DFT results

CsKSe (space group P42/mmc) by PBEsol -> elastic Debye temperature 120.5 K
Zr2PtCuAl4 (space group Amm2) by PBEsol -> elastic Debye temperature 404.8 K
Ca₂HfN₄Ta (space group P2/m) by PBEsol -> elastic Debye temperature 602.3 K
AsAuKRb (space group P2₁/m) by optB88-vdW -> elastic Debye temperature 145.0 K
CaGaScZn (space group F4̄3m) by PBEsol -> elastic Debye temperature 351.4 K
AsIn₄NP₂ (space group Pm) by GFN1-xTB (tight binding) -> elastic Debye temperature 231.8 K
LiNbO₆Te (space group R3) by PBEsol -> elastic Debye temperature 621.1 K
Ga₄Sr₃ (space group Immm) by HSE06 -> elastic Debye temperature 242.2 K
Mg₂STe (space group Pmc2₁) by r2SCAN -> elastic Debye temperature 252.5 K
In₈P₅Sb₃ (space group Pm) by PET-OMAD-S (machine-learned potential) -> elastic Debye temperature 228.1 K
CdLi₂MgP₂ (space group P4̄m2) by PBEsol -> elastic Debye temperature 446.5 K
Ni₂SiSr (space group R3̄m) by HSE06 -> elastic Debye temperature 331.9 K
Sc3S4 (space group Cmmm) by r2SCAN -> elastic Debye temperature 508.2 K
Ag₄Nb₃O₁₂Ta (space group Im3̄m) by SevenNet-l3i5 (machine-learned potential) -> elastic Debye temperature 471.3 K
Mg3MnO4 (space group Cmmm) by r2SCAN -> elastic Debye temperature 800.7 K
wurtsalt N₂ZnZr by HSE06 -> elastic Debye temperature 552.5 K
Sc2BiAsO6 (space group R3m) by PBEsol -> elastic Debye temperature 333.4 K